{"compound": "ClI2", "space_group": "C2", "method": "r2SCAN+rVV10 shifted to the HSE06 gap", "long-wavelength index of refraction": 2.53, "high-frequency dielectric constant": 6.39, "index of refraction at 589 nm": 3.00, "optical anisotropy Δn in the long-wavelength limit": 1.049, "birefringence Δn at 589 nm": 1.583, "direct absorption edge (α = 1 μm⁻¹) [eV]": 2.43}
{"compound": "Ag3F7Pd", "space_group": "Cm", "method": "r²SCAN", "Raman shift Δν̃ of the most intense peak [cm^-1]": 451, "area % of the strongest Raman peak": 55, "Raman efficiency of the strongest peak [×10⁻⁹ per cm per sr]": 160000, "Raman efficiency summed over all modes [×10⁻⁹ per cm per sr]": 300000, "Tr(ε∞)/3": 6.32}
{"compound": "K3Se6Tb2Tm", "space_group": "C2/m", "method": "r2SCAN+rVV10", "energy separation between the two highest valence bands [eV]": 0.00}
{"compound": "BC3K2N3", "space_group": "Fdd2", "system": "N-site As (4-fold site), 1-in-12 replacement", "method": "DD-r2SCANH", "calculated widest DOS gap near the Fermi level EF [eV]": 3.851, "calculated E_LUMO − E_HOMO [eV]": 3.851}